First-principles data

[DFT (r2SCAN)] ordered AuIn₀.₅Ga₀.₅ (P2₁/m): ε_2^inter(3 eV) = 7.3, ε_2^inter(5 eV) = 3.8